Computed values

PBEsol run on RuCoAl₂ in P4/mmm, #123 finished: unit cell volume = 49.30 Å³, number of atoms in the cell = 4
r2SCAN+U run on mullite-type Bi₂Fe₄O₉ finished: unit cell volume (Z = 2) = 410.4 Å³
r2SCAN+rVV10 run on CsNa₂BiF₆ in R3, #146 finished: unit cell volume (hexagonal axes, Z = 3) = 500.3 Å³, volume per atom = 16.68 Å³
r2SCAN run on Ca₂MoCu in Pmma, #51 finished: unit cell volume = 2202 Å³, number of formula units Z = 20, volume per atom = 27.53 Å³
r2SCAN+rVV10 run on C₁₂H₁₆INO₂S in P2₁, #4 finished: unit cell volume = 651.4 Å³, number of atoms in the cell = 66
r2SCAN+rVV10 run on ThSnF₈ in Pm, #6 finished: unit cell volume (Z = 2) = 312.0 Å³
PBEsol run on AuCu3-type Pt₃Y finished: unit cell volume (Z = 1) = 67.02 Å³
r2SCAN+rVV10 run on MnPS3 in C2/m finished: unit cell volume (20 atoms) = 408.6 Å³, volume per atom = 20.43 Å³
HSE06 run on Ba2Fe3O6(O2) in I222 finished: unit cell volume (Z = 4) = 974.5 Å³
r2SCAN run on TiRh₂Li in P4/mmm, #123 finished: unit cell volume (4 atoms) = 53.48 Å³
r2SCAN run on HfCr3N2 in P4mm (remark: doubtful) finished: unit cell volume = 68.90 Å³, number of atoms in the cell = 6
r2SCAN run on Cu₃S₂ in Cm, #8 finished: unit cell volume (10 atoms) = 160.5 Å³
PET-OMat-S (machine-learned potential) run on hcp Zn in P63/mmc (remark: doubtful: it relaxed to a cell whose proportions differ from the given one's by over 8%) finished: unit cell volume = 30.14 Å³, number of atoms in the cell = 2
PBEsol run on Nd2Ni2GeSi in P-6m2 finished: unit cell volume (6 atoms) = 112.3 Å³
r2SCAN run on La₂NiIrGe₄ in Amm2, #38 finished: unit cell volume = 321.9 Å³, number of atoms in the cell = 16, volume per atom = 20.12 Å³
PBE run on Ti₂PdZn in P4mm, #99 finished: unit cell volume (4 atoms) = 62.74 Å³
PBE run on rocksalt RbH finished: unit cell volume = 222.1 Å³, number of formula units Z = 4
SevenNet-l3i5 (machine-learned potential) run on B4PAs2Sb in R3m finished: unit cell volume (hexagonal axes, Z = 3) = 343.3 Å³
PBEsol run on ordered Ba₂SiSe₃.₅S₀.₅ in Pm, #6 finished: unit cell volume (14 atoms) = 402.7 Å³
r2SCAN run on cubic KCaF₃ finished: unit cell volume = 86.10 Å³, number of formula units Z = 1, volume per atom = 17.22 Å³
rVV10 run on Ge₃S₄Se₂ in P3̄m1, #164 finished: unit cell volume = 193.5 Å³, number of atoms in the cell = 9
PBEsol run on alpha2-Ti₃Ga finished: unit cell volume = 125.4 Å³, number of formula units Z = 2
r2SCAN run on Y₅Pb₃ in P6₃/mcm, #193 finished: unit cell volume (Z = 2) = 470.7 Å³
MACE-MPA-0 (machine-learned potential) run on Mg₃Pb₃Se₂Te₄ in P3m1, #156 finished: unit cell volume (Z = 1) = 451.2 Å³, volume per atom = 37.60 Å³
WC run on Zr₂CoNiPb₂ in P4̄m2, #115 finished: unit cell volume = 117.7 Å³, number of atoms in the cell = 6, volume per atom = 19.62 Å³
PET-OMAD-S (machine-learned potential) run on YK2BiSeS3 in Pm finished: unit cell volume (8 atoms) = 212.5 Å³
HSE06 run on BiSe in Fm3̄m, #225 finished: unit cell volume (Z = 4) = 226.5 Å³
LDA run on AlTaS4 in P-6m2 finished: unit cell volume = 206.0 Å³, number of formula units Z = 2
PBEsol run on Sr₂Zn₃Ga₄Si in P4̄m2, #115 finished: unit cell volume = 198.1 Å³, number of formula units Z = 1, volume per atom = 19.81 Å³
r2SCAN+rVV10 run on SrSb₂S₄ in Cc, #9 finished: unit cell volume = 714.6 Å³, number of formula units Z = 4, volume per atom = 25.52 Å³
PET-MAD-S 1.6 (machine-learned potential) run on ordered AlP₀.₂₅Sb₀.₅As₀.₂₅ in Pmm2, #25 finished: unit cell volume = 203.3 Å³, number of atoms in the cell = 8
r2SCAN run on NbZrV2Si4 in Pmm2 finished: unit cell volume (Z = 1) = 121.1 Å³